Crystal  Symmetry  Method  Remark  Total magnetic moment [μB/formula unit]
FeCoPd2  F-43m  DFT-r2SCAN  another spin order may be lower  5.67